compound  symmetry  functional  surface energy [J/m²]  WF [eV]
hafnium zirconium nitride (HfZr₂N)  Cmc2₁  r2SCAN, for its lowest face  1.81  3.39